Calculated properties

Formula, Space group, Theory, Remark, Total magnetic moment [μB per formula unit]
TiCo5, #8, DFT-LDA, another spin order may be lower, 4.54
Li2VBr2Cl2, Cmmm, r²SCAN, -, 0.00
La4IrO7, C2/m, r²SCAN, the magnetic order is undecided, 0.33
LaPdSi3, I4mm, r²SCAN, -, 0.00
Tl2Hg4AlCl9, #1, HSEsol, -, 0.00
CrBr2, #12, r2SCAN+U+rVV10, -, 0.00
CrWPt2, #12, HSE, another spin order may be lower, 2.94
Sc2Co5AlB2, #127, r²SCAN, -, 0.24